Computed values

| formula | symmetry | method | result |
|---|---|---|---|
| Ta$_{2}$W | I4/mmm | r2SCAN | number of electrons in occupied 5d states per Ta atom 4.0; barycentre of the filled part of the Ta 5d band referenced to the Fermi energy -1.95 eV; number of electrons in occupied 5d states per W atom 5.0; barycentre of the filled part of the W 5d band referenced to the Fermi energy -2.03 eV |
| LaCoSb$_{2}$ | I4/mmm | r2SCAN | number of electrons in occupied 5d states per La atom 2.2; barycentre of the filled part of the La 5d band referenced to the Fermi energy -2.69 eV; number of electrons in occupied 4f states per La atom 0.2; barycentre of the filled part of the La 4f band referenced to the Fermi energy -1.48 eV; number of electrons in occupied 3d states per Co atom 7.9; barycentre of the filled part of the Co 3d band referenced to the Fermi energy -1.99 eV |
| Mg$_{5}$NiPd$_{2}$In$_{2}$ | P4/mbm | r2SCAN | number of electrons in occupied 3d states per Ni atom 9.2; barycentre of the filled part of the Ni 3d band referenced to the Fermi energy -1.59 eV; number of electrons in occupied 4d states per Pd atom 9.6; barycentre of the filled part of the Pd 4d band referenced to the Fermi energy -3.33 eV; number of electrons in occupied 5s states per In atom 1.5; barycentre of the filled part of the In 5s band referenced to the Fermi energy -5.30 eV |
| CsWH$_{2}$F$_{8}$ | P-1 | r2SCAN+U | number of electrons in occupied 5p states per Cs atom 6.0; VBM-referenced center of mass of the occupied Cs 5p partial DOS -7.18 eV; number of electrons in occupied 5d states per W atom 2.9; VBM-referenced center of mass of the occupied W 5d partial DOS -5.73 eV; number of electrons in occupied 1s states per H atom 0.2; VBM-referenced center of mass of the occupied H 1s partial DOS -8.68 eV |
| SrRhZn$_{3}$ | P4/nmm | r2SCAN | number of electrons in occupied 4d states per Rh atom 8.9; barycentre of the filled part of the Rh 4d band referenced to the Fermi energy -2.24 eV; number of electrons in occupied 3d states per Zn atom 10; barycentre of the filled part of the Zn 3d band referenced to the Fermi energy -7.21 eV |
| CsNaWF$_{6}$ | P-31c | r2SCAN+U | number of electrons in occupied 5p states per Cs atom 6.0; VBM-referenced center of mass of the occupied Cs 5p partial DOS -7.39 eV; number of electrons in occupied 5d states per W atom 3.3; VBM-referenced center of mass of the occupied W 5d partial DOS -3.99 eV; number of electrons in occupied 2p states per F atom 5.6; VBM-referenced center of mass of the occupied F 2p partial DOS -4.92 eV |
| LaSc$_{2}$Se$_{4}$ | Cmcm | r2SCAN | number of electrons in occupied 5d states per La atom 1.8; number of electrons in occupied 4f states per La atom 0.2; barycentre of the filled part of the La 4f band referenced to the Fermi energy -3.00 eV; number of electrons in occupied 3d states per Sc atom 1.7; number of electrons in occupied 4p states per Se atom 4.7; barycentre of the filled part of the Se 4p band referenced to the Fermi energy -4.35 eV |
| EuPd$_{2}$Si$_{2}$ | I4/mmm | r2SCAN | number of electrons in occupied 3p states per Si atom 2.8; barycentre of the filled part of the Si 3p band referenced to the Fermi energy -3.37 eV |
| FrAlTe$_{2}$ | C2/c | r2SCAN+rVV10 | number of electrons in occupied 3p states per Al atom 1.9; number of electrons in occupied 5s states per Te atom 1.7; VBM-referenced center of mass of the occupied Te 5s partial DOS -10.24 eV; number of electrons in occupied 5p states per Te atom 4.7; VBM-referenced center of mass of the occupied Te 5p partial DOS -1.60 eV |
| BaFe2P4 | I4/mmm | r2SCAN | number of electrons in occupied 5p states per Ba atom 6.0; barycentre of the filled part of the Ba 5p band referenced to the Fermi energy -13.28 eV; number of electrons in occupied 3d states per Fe atom 7.0; barycentre of the filled part of the Fe 3d band referenced to the Fermi energy -2.31 eV; number of electrons in occupied 3p states per P atom 3.7; barycentre of the filled part of the P 3p band referenced to the Fermi energy -4.33 eV |
| Ba8Sb5I | I-4 | r2SCAN+rVV10 | number of electrons in occupied 5p states per I atom 5.7; VBM-referenced center of mass of the occupied I 5p partial DOS -4.35 eV |
| Ca3Ag2Zn4 | C2/m | r2SCAN | number of electrons in occupied 4d states per Ag atom 9.9; barycentre of the filled part of the Ag 4d band referenced to the Fermi energy -5.14 eV; number of electrons in occupied 3d states per Zn atom 10; barycentre of the filled part of the Zn 3d band referenced to the Fermi energy -7.46 eV |